Simulation summary

According to r2SCAN meta-GGA, Ti$_2$VPt$_9$ (P4/mmm, No. 123) has a DOS at the Fermi level (SOC included) of 0.43 per eV per atom and a spin-orbit-corrected cohesive energy E$_{coh}$ of 5.79 eV per atom.

At the GGA-PBEsol level, CoCuNi$_2$ (P2/m, No. 10) shows a ΔE$_{mix}$ vs. R$\bar{3}$m CoNi$_3$ and R$\bar{3}$m CoCu$_3$ of 36.35 meV atom⁻¹, a Poisson's ratio (Voigt–Reuss–Hill average) of 0.309, a longitudinal wave speed c$_L$ in a polycrystal of 6.040 km/s, a shear sound speed (polycrystalline) of 3.176 km/s and a Debye temperature from elastic constants of 481.4 K.

According to r2SCAN meta-GGA, Pd$_8$In$_2$Te (P4/mmm, No. 123) has an unscreened Drude plasma energy of 3.12 eV, a smallest principal value of unscreened ħω_p of 3.04 eV, a −ε′/ε″ (633 nm) of 0.66, an α$_s$ (opaque sample) of 33 %, a light transmittance τ$_v$ of a 10 nm layer of 24 % and an energy width ΔE of the hyperbolic window of 0.00 eV.

At the r2SCAN+U level, Tl2VF6 (Immm) shows an atomic volume of 17.2 Å3/atom.

At the r2SCAN meta-GGA level, Pd$_3$PtGe (C2/m, No. 12) shows a real part ε$_1$ of the complex permittivity for 633 nm light of -7.6 and an ε$_2$ at 633 nm of 18.

According to r2SCAN meta-GGA, Si_(Ga,In) at the TiN(001)/In$_{0.5}$Ga$_{0.5}$As(001) interface (sheet concentration of 1.44×10¹⁴ atoms/cm²) (remark: a nearly equal site gives another shift; an idealized interface; this method failed its lab check on Si and Ge) has a relative energy (Ga site in bulk-like In$_{0.5}$Ga$_{0.5}$As vs. main interface site) of 0.53 eV, a relative energy (In site in bulk-like In$_{0.5}$Ga$_{0.5}$As vs. main interface site) of 0.46 eV, a relative energy (Ga-site substitution in the 6th In$_{0.5}$Ga$_{0.5}$As atomic layer vs. main interfacial site) of 0.38 eV, a relative energy for In-site substitution in the fourth In$_{0.5}$Ga$_{0.5}$As atomic layer (main interface site = 0) of 0.05 eV, a relative energy for Ga-site substitution in the fourth In$_{0.5}$Ga$_{0.5}$As atomic layer (main interface site = 0) of 0.11 eV and an energy for Ga-site substitution in the second In$_{0.5}$Ga$_{0.5}$As atomic layer with respect to the main interfacial site of 0.00 eV.

According to r2SCAN meta-GGA, Tb$_2$Ru$_3$Ge$_5$ (Ibam, No. 72) has a density of states at the Fermi energy of 0.14 per eV per atom.

At the BEEF-vdW level, a neutral N vacancy defect ($\mathrm{v_{N}}$) (next to 3 Y and 3 Zr) in Y$_2$Zr$_2$N$_3$ (P$\bar{1}$, No. 2) (35-atom cell, chemical potentials of the pure elements) (remark: doubtful: it includes the strain energy of another functional's geometry) shows a ΔE$_f$ of 4.02 eV.

At the r2SCAN meta-GGA level, MgCrB$_4$ (Pbam, No. 55) shows a T$_{MF}$ of 1230 K and a T$_{CW}$ of -1100 K.

At the r2SCAN meta-GGA level, Y$_2$Ni$_2$Ag$_3$ (Cmmm, No. 65) shows an EFG tensor eigenvalue V$_{zz}$ for Y of 2.25 ×10²¹ V/m², an asymmetry parameter η of the Y EFG tensor of 0.95, an EFG tensor eigenvalue V$_{zz}$ for Ni of 5.19 ×10²¹ V/m², an asymmetry parameter η of the Ni EFG tensor of 0.65, a magnitude of e²qQ/h at the Ni site of 20.3 MHz and a highest zero-field quadrupole resonance frequency of the Ni nuclei of 10.9 MHz.

At the r2SCAN+U level, PbFeO(BO$_3$) (Pnma, No. 62) (at 300 kelvin) shows a 50% thermal conductivity accumulation frequency at 100 nm grain size of 48 cm⁻¹ and a 90% thermal conductivity accumulation frequency at 100 nm grain size of 243 cm⁻¹.

At the r2SCAN meta-GGA level, CrFe$_2$Rh (Pmm2, No. 25) shows a density of states at the Fermi energy of 0.89 per eV per atom.

At the r2SCAN+U level, Cr3W(PO4)6 (P1) shows a n(Cr 3d) per atom summed over filled states of 3.9, a DOS-weighted average of E − E$_{VBM}$ over occupied Cr 3d states of -3.32 eV, a n(W 5d) per atom summed over filled states of 3.0, a DOS-weighted average of E − E$_{VBM}$ over occupied W 5d states of -6.01 eV, a n(P 3p) per atom summed over filled states of 1.0 and a DOS-weighted average of E − E$_{VBM}$ over occupied P 3p states of -5.59 eV.

According to r2SCAN+U, PbUNbO$_6$ (P$\bar{3}$1c, No. 163) has an effective valence band density of states (300 K) of 1.8e+20 per cm³, a separation of the two highest valence bands in the VBM spin channel of 0.00 eV and a separation of the valence-band edges of the two spin channels of 0.48 eV.

According to r2SCAN meta-GGA, Hf3NbC4 (Cmmm) has a 450 nm reflectance of 40 %, a 550 nm reflectance of 40 %, a 633 nm reflectance of 36 % and a 650 nm reflectance of 35 %.

At the PBEsol+DMFT level, Hf2MnN (Cmcm) shows a maximum dynamically screened moment of a d shell in the paramagnetic state of 3.296 μ_B and a maximum instantaneous local moment of a d shell of 3.509 μ_B.